## tetragonal NiAl8 (I4/mmm)
r2SCAN results
elastic constant C11: 147 GPa
elastic constant C12: 89.9 GPa
elastic constant C13: 77.8 GPa
elastic constant C33: 166 GPa
elastic constant C44: 44.4 GPa
elastic constant C66: 50.4 GPa